Computed values

PBEsol run on PbSrSO₆ in P312 finished: unit-cell volume (9 atoms) = 120.3 Å³
r2SCAN run on Ni₂Sc₂Y in Cmc2₁ finished: unit-cell volume = 392.8 Å³, number of formula units Z = 4
PET-MAD-S 1.6 (machine-learned potential) run on Li2LuBiTe4 in P2/m finished: unit-cell volume = 229.7 Å³, number of formula units Z = 1, volume per atom = 28.72 Å³
r2SCAN+rVV10 run on MgSrSb₂ in P4/nmm finished: unit-cell volume = 237.1 Å³, number of atoms in the cell = 8, volume per atom = 29.64 Å³